Calculated properties

Task: estimate the r²SCAN+rVV10 with HSE06 band edges result for the rhombohedral RbTmS2(10-14)/orthorhombic V2MoO8(010) heterojunction (remark: 4f levels left out).
Answer: valence band discontinuity ΔE_v (positive if higher in RbTmS2) 1.31 eV and conduction band discontinuity ΔE_c (positive if higher in RbTmS2) 2.54 eV

Q: What does r²SCAN+rVV10 with HSE06 band edges give for the TiO2(100) (P42/mnm)/cubic CsPbBr3(100) heterojunction?
A: The valence band discontinuity ΔE_v (positive if higher in TiO2) is -2.73 eV and the conduction band discontinuity ΔE_c (positive if higher in TiO2) is -0.381 eV.

Task: estimate the r²SCAN+rVV10 with HSE06 band edges result for the orthorhombic Sc2Te3(001)/tetragonal MgF2(101) heterojunction.
Answer: valence band discontinuity ΔE_v (positive if higher in Sc2Te3) 6.42 eV and conduction band discontinuity ΔE_c (positive if higher in Sc2Te3) -2.89 eV

Task: estimate the r²SCAN+rVV10 with HSE06 band edges result for the orthorhombic AlGaN2(010) [wurtzite (10-10)]/tetragonal Sr4As2O(001) heterojunction.
Answer: valence band discontinuity ΔE_v (positive if higher in AlGaN2) -0.90 eV and conduction band discontinuity ΔE_c (positive if higher in AlGaN2) 1.74 eV

Task: estimate the r²SCAN+rVV10 with HSE06 band edges result for the hexagonal BN(0001)/hexagonal InGaO3(0001) heterojunction.
Answer: valence band discontinuity ΔE_v (positive if higher in BN) 2.74 eV and conduction band discontinuity ΔE_c (positive if higher in BN) 4.96 eV

Task: estimate the r²SCAN+rVV10 with HSE06 band edges result for Fm-3m Cs2TeCl6(110) on P31c Ge3N4(10-10).
Answer: valence band discontinuity ΔE_v (positive if higher in Cs2TeCl6) -0.77 eV and conduction band discontinuity ΔE_c (positive if higher in Cs2TeCl6) -1.41 eV

Task: estimate the r²SCAN+rVV10 with HSE06 band edges result for the rhombohedral Al2O3(0001)/tetragonal PtS(112) heterojunction, fit 2.
Answer: valence band discontinuity ΔE_v (positive if higher in Al2O3) -1.63 eV and conduction band discontinuity ΔE_c (positive if higher in Al2O3) 5.00 eV

Q: What does r²SCAN+rVV10 with HSE06 band edges give for P-4m2 AlGaAs2(112) [zincblende (110)] on F-43m ErNiSb(110) (remark: 4f levels left out)?
A: The valence band discontinuity ΔE_v (positive if higher in AlGaAs2) is -0.521 eV and the conduction band discontinuity ΔE_c (positive if higher in AlGaAs2) is 0.831 eV.

Task: estimate the r²SCAN+rVV10 with HSE06 band edges result for the cubic GeTe(110)/orthorhombic Si2CN4(100) heterojunction.
Answer: valence band discontinuity ΔE_v (positive if higher in GeTe) 2.29 eV and conduction band discontinuity ΔE_c (positive if higher in GeTe) -3.20 eV

Task: estimate the r²SCAN+rVV10 with HSE06 band edges result for the cubic CaF2(110)/tetragonal Si3Ge(112) [diamond structure (110)] heterojunction.
Answer: valence band discontinuity ΔE_v (positive if higher in CaF2) -6.83 eV and conduction band discontinuity ΔE_c (positive if higher in CaF2) 1.84 eV

Q: What does r²SCAN+rVV10 with dielectric-dependent hybrid r²SCAN band edges give for the cubic GaAs(100)/tetragonal InGaP2(001) [zincblende (100)] heterojunction, fit 4 (remark: not checked against measurements)?
A: The valence band discontinuity ΔE_v (positive if higher in GaAs) is 0.36 eV and the conduction band discontinuity ΔE_c (positive if higher in GaAs) is -0.19 eV.
In experiments on the interface of GaAs with Ga0.5In0.5P, the conduction band offset is 108 meV (Ga0.5In0.5P's edge is the higher, composition x about 0.5, internal photoemission). In experiments on the interface of GaAs with In0.5Ga0.5P, the valence band offset is 0.29 eV (GaAs's edge is the higher).

Q: What does r²SCAN+rVV10 with HSE06 band edges give for P3121 GaAsO4(01-12) on Pca21 HfO2(110)?
A: The valence band discontinuity ΔE_v (positive if higher in GaAsO4) is -1.09 eV and the conduction band discontinuity ΔE_c (positive if higher in GaAsO4) is -1.82 eV.

Q: What does r²SCAN+rVV10 with HSE06 band edges give for the cubic PbSe(100)/cubic CaSe(100) heterojunction?
A: The valence band discontinuity ΔE_v (positive if higher in PbSe) is 1.30 eV and the conduction band discontinuity ΔE_c (positive if higher in PbSe) is -1.24 eV.

Q: What does r²SCAN+rVV10 with HSE06 band edges give for Cmcm MgTi2O5(001) on Fm-3m PbS(111)?
A: The valence band discontinuity ΔE_v (positive if higher in MgTi2O5) is -2.61 eV.

Task: estimate the r²SCAN+rVV10 with HSE06 band edges result for P21/m Bi2In4S9(101) on Cmcm Ta3N5(001).
Answer: valence band discontinuity ΔE_v (positive if higher in Bi2In4S9) -0.507 eV

Task: estimate the r²SCAN+rVV10 with HSE06 band edges result for the tetragonal Si3Ge(110) [diamond structure (100)]/β-In2S3(001) heterojunction.
Answer: valence band discontinuity ΔE_v (positive if higher in Si3Ge) 1.50 eV and conduction band discontinuity ΔE_c (positive if higher in Si3Ge) 0.394 eV

Task: estimate the r²SCAN+rVV10 with HSE06 band edges result for the cubic LiCl(100)/chalcopyrite CaGeN2(100) heterojunction.
Answer: valence band discontinuity ΔE_v (positive if higher in LiCl) -2.44 eV and conduction band discontinuity ΔE_c (positive if higher in LiCl) 1.45 eV

Q: What does r²SCAN+rVV10 with HSE06 band edges give for the cubic Xe(111)/rhombohedral Sb2Te3(0001) heterojunction?
A: The valence band discontinuity ΔE_v (positive if higher in Xe) is -3.29 eV and the conduction band discontinuity ΔE_c (positive if higher in Xe) is 3.46 eV.

Task: estimate the r²SCAN+rVV10 with HSE06 band edges result for the cubic BaSe(100)/orthorhombic Rb2ZnCl4(001) heterojunction.
Answer: valence band discontinuity ΔE_v (positive if higher in BaSe) 3.16 eV and conduction band discontinuity ΔE_c (positive if higher in BaSe) -0.139 eV

Q: What does r²SCAN+rVV10 with HSE06 band edges give for the cubic ZnS(110)/perovskite GdScO3(100) heterojunction (remark: 4f levels left out)?
A: The valence band discontinuity ΔE_v (positive if higher in ZnS) is 1.61 eV and the conduction band discontinuity ΔE_c (positive if higher in ZnS) is -1.26 eV.

Q: What does r²SCAN+rVV10 with HSE06 band edges give for the thortveitite-type Lu2Si2O7(010)/rhombohedral ZnPtF6(12-32) heterojunction?
A: The valence band discontinuity ΔE_v (positive if higher in Lu2Si2O7) is 2.15 eV and the conduction band discontinuity ΔE_c (positive if higher in Lu2Si2O7) is 4.61 eV.

Q: What does r²SCAN+rVV10 with HSE06 band edges give for the cubic AlSb(110)/cubic Mg3NF3(100) heterojunction?
A: The valence band discontinuity ΔE_v (positive if higher in AlSb) is 3.09 eV and the conduction band discontinuity ΔE_c (positive if higher in AlSb) is -0.83 eV.

Task: estimate the r²SCAN+rVV10 with HSE06 band edges result for the tetragonal BiOF(001)/rhombohedral Bi2GeTe4(0001) heterojunction.
Answer: valence band discontinuity ΔE_v (positive if higher in BiOF) -2.18 eV

Task: estimate the r²SCAN+rVV10 with HSE06 band edges result for the spinel MgIn2S4(100)/cubic ZnSe(100) heterojunction.
Answer: valence band discontinuity ΔE_v (positive if higher in MgIn2S4) -0.517 eV and conduction band discontinuity ΔE_c (positive if higher in MgIn2S4) -0.131 eV